r²SCAN+rVV10 run on SnTaSe₄ (C2/m) finished: shear modulus = 22.3 GPa, modulus of elasticity in tension = 54.9 GPa, Poisson ratio = 0.23, mass density = 6.80 g/cm^3, bulk modulus under hydrostatic loading = 28.0 GPa, universal anisotropic index = 2.7
r²SCAN run on CaLaPt₂Zn₄ (Amm2) finished: shear modulus = 22.1 GPa, modulus of elasticity in tension = 59.6 GPa, Poisson ratio = 0.35, mass density = 8.83 g/cm^3, bulk modulus under hydrostatic loading = 55.1 GPa, universal anisotropic index = 4.3
r²SCAN+rVV10 run on Ba₂SnSb₂ (Cmc2₁) finished: shear modulus = 16.4 GPa, modulus of elasticity in tension = 42.1 GPa, Poisson ratio = 0.28, mass density = 5.58 g/cm^3, bulk modulus under hydrostatic loading = 31.4 GPa, universal anisotropic index = 0.14
r²SCAN run on CaNi₂Cu (R3̄m) finished: shear modulus = 47.5 GPa, modulus of elasticity in tension = 125 GPa, Poisson ratio = 0.31, mass density = 6.31 g/cm^3, bulk modulus under hydrostatic loading = 110 GPa, universal anisotropic index = 0.19
r²SCAN run on ZrTi₂Pd₄As₄ (Pm) finished: shear modulus = 54.6 GPa, modulus of elasticity in tension = 145 GPa, Poisson ratio = 0.32, mass density = 8.02 g/cm^3, bulk modulus under hydrostatic loading = 135 GPa, universal anisotropic index = 0.24
r²SCAN run on CaCrAs₂ (R3̄m) finished: shear modulus = 30.7 GPa, modulus of elasticity in tension = 80.5 GPa, Poisson ratio = 0.31, mass density = 4.86 g/cm^3, bulk modulus under hydrostatic loading = 70.9 GPa, universal anisotropic index = 3.5
r²SCAN run on ThRuSi3 (I4mm) finished: shear modulus = 70.8 GPa, modulus of elasticity in tension = 181 GPa, Poisson ratio = 0.28, mass density = 7.83 g/cm^3, bulk modulus under hydrostatic loading = 137 GPa, universal anisotropic index = 0.05
r²SCAN run on HfRh₂Pt₆ (P3̄1m) finished: shear modulus = 87 GPa, modulus of elasticity in tension = 233 GPa